Simulation summary

| formula | space group | functional | cell volume V [Å³] | number of formula units Z |
|---|---|---|---|---|
| Rb5Li6B11O22 | C2 | DFT-PBE | 1135 | 2 |